First-principles data

Compound, Space group, Case, Functional, out-of-plane strain ε⊥ for the (110) orientation [%]
LaCu2Zn2, I4/mmm, +3% biaxial strain in the (110) plane, r2SCAN meta-GGA, -4.739
InGaB₂N₄, "I-42m, No. 121", "(110) biaxial strain, ε = +1.6%", r2SCAN meta-GGA, -0.786
GeSe2, I-42d, -1% biaxial strain in the (110) plane, HSE06 hybrid DFT, 0.988